DFT results

According to r2SCAN, In5La6Sb [Immm] has an average partial charge on lanthanum by Bader partitioning of 1.18 e, an average partial charge on indium by Bader partitioning of -1.10 e and an average partial charge on antimony by Bader partitioning of -1.56 e.
At the Boltzmann equation in r²SCAN, with Sc's mass set to 102.9 level, RhScO3 [R3c] (temperature: 300, grain: 20, mass of: Sc, mass: 102.9) shows a Tr(κph)/3 at T = 300 K from the phonon Boltzmann equation at the r2SCAN level, with one atomic species assigned a different mass of 21.81 W/m·K, a largest eigenvalue of κ_lat (r2SCAN, phonon BTE, T = 300 K, one element's mass altered) of 26.33 W/m·K, a lattice thermal conductivity along the least conductive direction at 300 K (BTE, r2SCAN, one element's atomic mass modified) of 19.55 W/m·K, a ratio of κph along the most conductive direction to that along the least conductive at 300 K with one element assigned a different mass (Boltzmann transport, r²SCAN meta-GGA) of 1.35, an orientationally averaged lattice thermal conductivity κl at 300 K with monoisotopic elements and mass substitution on one species (Peierls–Boltzmann equation, r2SCAN) of 21.82 W/m·K and a mean fractional linewidth ⟨Γ/ω⟩ at T = 300 K from the phonon BTE (r2SCAN, one element assigned a different mass) of 1.03 %.
At the r²SCAN+rVV10 level, C11H8N2S [P21] shows an energy above the convex hull of 269 meV atom⁻¹, a cohesive energy per atom of 5.20 eV atom⁻¹ and a ρ_calc of 1.49 g/cc.
At the r2SCAN level, SnAu3Sc4 [R-3m] shows a shortest Sc–Au bond length of 2.78 angstrom and a shortest Sc–Sn bond length of 3.00 angstrom.
According to HSE06, ZnLaSi [F222] has a volume of 22.4 Å³/atom.
According to PET-OMAD-S (machine-learned potential), Hf4Au4InGa3 [P-43m] (at 2 GPa) (remark: without LO-TO splitting) has a highest optical phonon frequency at Γ of 200 1/cm.
At the r²SCAN+U level, CrInSr3O6 [R-3c] shows an upper limit of the phonon spectrum of 597 1/cm, a ⟨ωph⟩ of 295 1/cm, a Debye temperature from the mean phonon frequency of 565 K, a largest frequency gap in the phonon band structure of 0 1/cm, a zero-point energy correction of 54.8 meV atom⁻¹ and a constant-volume specific heat capacity at 298 K of 0.432 J/(g K).
According to PBEsol, Mg4TeS3 [Cm] has a static εr of 7.4.